DFT results

formula	symmetry	functional	result
Cd3 Mg1 S6 Zn2	P3m1	PBEsol	unit cell volume 269.6 Å³; number of atoms in the cell 12
Ca4Sb2S	I-42d	r²SCAN+rVV10	unit cell volume 780.6 Å³; number of formula units Z 4
Al3 As1 Sb2	Cmcm	LDA	unit cell volume 507.7 Å³; number of atoms in the cell 24; volume per atom 21.16 Å³
Ti2SBr4	Cm	r²SCAN+rVV10	unit cell volume 701.7 Å³; number of atoms in the cell 28; volume per atom 25.06 Å³
Fe1 Hf1 N1 S2	P3m1	r²SCAN+rVV10	unit cell volume 1294 Å³; number of atoms in the cell 80
Cr1 La1 Si2	Cmcm	r²SCAN	unit cell volume 316.2 Å³; number of formula units Z 4; volume per atom 19.76 Å³
Al1 As1 Ga2 P2	Imm2	PET-MAD-S 1.6 (machine-learned potential)	unit cell volume 253.6 Å³; number of atoms in the cell 12
Hf1 O8 Si2 Zr1	Cm	SevenNet-l3i5 (machine-learned potential)	unit cell volume 287.6 Å³; number of atoms in the cell 24